DFT results

Calculations on ZnGa(CN2)N (P-42_1m, No. 113) with r²SCAN+rVV10 yield a volume of the unit cell (Z = 12) of 871.2 Å³.